DFT results

| compound | symmetry | theory | calculated band-gap energy [eV] |
|---|---|---|---|
| CsSrBiBr6 | P312 | hybrid DFT (HSE06) | 4.35 |
| Cs3Cu3P2 | R-3m | hybrid DFT (HSE06) | 1.86 |
| ordered Hg0.5Cd0.5Te | Pnma | HSE06+D3 | 1.22 |
| Fr2NaYbF6 | Fm-3m | hybrid DFT (HSE06) | 6.59 |
| ordered GeSe0.8Te0.2 | Immm | rev-vdW-DF2 | 0.00 |